Compound  Symmetry  Functional  Result
Al<sub>4</sub>As<sub>2</sub>PSb  P-42m  vdW-DF3-opt2  unit-cell volume 192.0 Å³; number of atoms in the cell 8
B<sub>3</sub>BeCaRe<sub>4</sub>  P2  DFT (r2SCAN)  unit cell volume (Z = 2) 235.1 Å³; volume per atom 13.06 Å³